DFT results

tetragonal In₃Pd₁₂Ta (P4/mmm) was studied in r2SCAN, where its Ta-site Vzz equals -0.84 ×10²¹ V/m², its asymmetry parameter η of the Ta EFG tensor equals 0.00, its magnitude of CQ(Ta) equals 64.5 MHz and its position of the highest-frequency peak in the tantalum NQR spectrum equals 13.8 MHz. W3MoTe6Se2 (P-6m2) was studied in r2SCAN+rVV10, where its Mo-site Vzz equals -5.82 ×10²¹ V/m², its asymmetry parameter η of the Mo EFG tensor equals 0.00, its magnitude of CQ(Mo) equals 3.10 MHz, its position of the highest-frequency peak in the molybdenum NQR spectrum equals 0.929 MHz, its Se-site Vzz equals -11.0 ×10²¹ V/m² and its asymmetry parameter η of the Se EFG tensor equals 0.00. tetragonal ScCaP (I4/mmm) was studied in r2SCAN, where its Ca-site Vzz equals -2.24 ×10²¹ V/m², its asymmetry parameter η of the Ca EFG tensor equals 0.00, its magnitude of CQ(Ca) equals 2.21 MHz, its position of the highest-frequency peak in the calcium NQR spectrum equals 0.473 MHz, its Sc-site Vzz equals -3.55 ×10²¹ V/m² and its asymmetry parameter η of the Sc EFG tensor equals 0.56. Within r2SCAN, CeTcPH (P4/nmm) is found to have a Tc-site Vzz of 10.4 ×10²¹ V/m², an asymmetry parameter η of the Tc EFG tensor of 0.00, a magnitude of CQ(Tc) of 32.4 MHz, a position of the highest-frequency peak in the technetium NQR spectrum of 5.40 MHz, a P-site Vzz of 0.54 ×10²¹ V/m² and an asymmetry parameter η of the P EFG tensor of 0.00. monoclinic PdCuRbS₅ (P2₁/m) was studied in r2SCAN, where its Rb-site Vzz equals 1.94 ×10²¹ V/m², its asymmetry parameter η of the Rb EFG tensor equals 0.10, its magnitude of CQ(Rb) equals 6.25 MHz, its position of the highest-frequency peak in the rubidium NQR spectrum equals 3.13 MHz, its Cu-site Vzz equals 2.41 ×10²¹ V/m² and its asymmetry parameter η of the Cu EFG tensor equals 0.08. Within r2SCAN, KCa(NH2)3 (P21/c) is found to have a K-site Vzz of -2.03 ×10²¹ V/m², an asymmetry parameter η of the K EFG tensor of 0.68, a magnitude of CQ(K) of 2.96 MHz, a position of the highest-frequency peak in the potassium NQR spectrum of 1.59 MHz, a Ca-site Vzz of -2.44 ×10²¹ V/m² and an asymmetry parameter η of the Ca EFG tensor of 0.41. tetragonal Al₂Cu₂Pd₂ZrMg (P4̄m2) was studied in r2SCAN, where its Mg-site Vzz equals 0.28 ×10²¹ V/m², its asymmetry parameter η of the Mg EFG tensor equals 0.00, its magnitude of CQ(Mg) equals 1.34 MHz, its position of the highest-frequency peak in the magnesium NQR spectrum equals 0.402 MHz, its Zr-site Vzz equals -3.05 ×10²¹ V/m² and its asymmetry parameter η of the Zr EFG tensor equals 0.00. orthorhombic PaYLiSe₄ (Imma) was studied in r2SCAN+rVV10, where its Li-site Vzz equals -0.031 ×10²¹ V/m², its asymmetry parameter η of the Li EFG tensor equals 0.60, its magnitude of CQ(Li) equals 0.030 MHz, its position of the highest-frequency peak in the lithium NQR spectrum equals 0.016 MHz, its Y-site Vzz equals 1.22 ×10²¹ V/m² and its asymmetry parameter η of the Y EFG tensor equals 0.01. Y12Ru3In2 (I4/mmm) was studied in r2SCAN, where its In-site Vzz equals -13.4 ×10²¹ V/m², its asymmetry parameter η of the In EFG tensor equals 0.04, its magnitude of CQ(In) equals 250 MHz and its position of the highest-frequency peak in the indium NQR spectrum equals 41.7 MHz. Within r2SCAN, tetragonal Zn₂NaBO₄ (I4̄2m) is found to have an O-site Vzz of -7.07 ×10²¹ V/m², an asymmetry parameter η of the O EFG tensor of 0.53, a magnitude of CQ(O) of 4.38 MHz and a position of the highest-frequency peak in the oxygen NQR spectrum of 1.25 MHz. cubic Pb₂K₂S₃ (I2₁3) was studied in r2SCAN+rVV10, where its S-site Vzz equals 11.8 ×10²¹ V/m², its asymmetry parameter η of the S EFG tensor equals 0.34, its magnitude of CQ(S) equals 19.8 MHz and its position of the highest-frequency peak in the sulfur NQR spectrum equals 10.1 MHz. rhombohedral SrTi₄P₆O₂₄ (R3̄) was studied in r2SCAN, where its Sr-site Vzz equals -13.3 ×10²¹ V/m², its asymmetry parameter η of the Sr EFG tensor equals 0.00, its magnitude of CQ(Sr) equals 97.8 MHz, its position of the highest-frequency peak in the strontium NQR spectrum equals 16.3 MHz, its P-site Vzz equals 0.85 ×10²¹ V/m² and its asymmetry parameter η of the P EFG tensor equals 0.29. Within r2SCAN+rVV10, monoclinic Cu₂Ba₂S₃ (C2/m) is found to have a Ba-site Vzz of -9.23 ×10²¹ V/m², an asymmetry parameter η of the Ba EFG tensor of 0.12, a magnitude of CQ(Ba) of 52.7 MHz, a position of the highest-frequency peak in the barium NQR spectrum of 26.4 MHz, a Cu-site Vzz of 10.7 ×10²¹ V/m² and an asymmetry parameter η of the Cu EFG tensor of 0.14. tetragonal Sn₂GaCa (P4/mmm) was studied in r2SCAN, where its Ca-site Vzz equals 0.16 ×10²¹ V/m², its asymmetry parameter η of the Ca EFG tensor equals 0.00, its magnitude of CQ(Ca) equals 0.154 MHz, its position of the highest-frequency peak in the calcium NQR spectrum equals 0.033 MHz, its Ga-site Vzz equals 3.96 ×10²¹ V/m² and its asymmetry parameter η of the Ga EFG tensor equals 0.00. tetragonal Cu₂Mg₂Sr (I4/mmm) was studied in r2SCAN, where its Sr-site Vzz equals 3.39 ×10²¹ V/m², its asymmetry parameter η of the Sr EFG tensor equals 0.00, its magnitude of CQ(Sr) equals 25.0 MHz, its position of the highest-frequency peak in the strontium NQR spectrum equals 4.17 MHz, its Mg-site Vzz equals 0.19 ×10²¹ V/m² and its asymmetry parameter η of the Mg EFG tensor equals 0.00. Within r2SCAN, tetragonal FeBON (P4/nmm) is found to have a Fe-site Vzz of -6.06 ×10²¹ V/m², an asymmetry parameter η of the Fe EFG tensor of 0.00, a B-site Vzz of -1.66 ×10²¹ V/m², an asymmetry parameter η of the B EFG tensor of 0.00, a magnitude of CQ(B) of 1.63 MHz and a position of the highest-frequency peak in the boron NQR spectrum of 0.815 MHz.